With r²SCAN+rVV10, we obtain for Hg₂GeSe₄ (I4̄) a unit cell volume (Z = 2) of 370.2 Å³.
Calculations on NbRh₃Ga₂ (P4/mmm) with DFT (r2SCAN) yield a unit cell volume of 85.26 Å³ and a number of formula units Z of 1.
Calculations on Mg3SSe2 (I-4m2) with DFT (r2SCAN) yield a unit cell volume of 299.4 Å³ and a number of formula units Z of 2.
With PBEsol+D3(BJ), we obtain for CuAu-I GaAlAs₂ a unit cell volume of 89.52 Å³ and a number of formula units Z of 1.